r²SCAN+rVV10 gives tetragonal barium tetrafluorostannate a unit cell volume of 201.5 Å³ and a number of atoms in the cell of 12. r²SCAN predicts that Ba<sub>3</sub>OsON<sub>4</sub> (I4/mcm) has a unit cell volume (36 atoms) of 659.2 Å³. r²SCAN predicts that ScFe (Pm-3m) has a unit cell volume (Z = 1) of 34.04 Å³ and a volume per atom of 17.02 Å³. r²SCAN+U+rVV10 gives CeFe₂Cl₈ (No. 12) a unit cell volume (22 atoms) of 596.6 Å³.